[r2SCAN+rVV10] SrYAgTe₃ [Pnma, #62], at 300 kelvin: single-grain lattice thermal conductivity κl (a axis, 100 nm grain) = 0.53 W/mK, grain-interior phonon thermal conductivity parallel to b at 100 nm grain size = 1.4 W/mK, intragrain lattice thermal conductivity along c for a grain size of 100 nm = 0.61 W/mK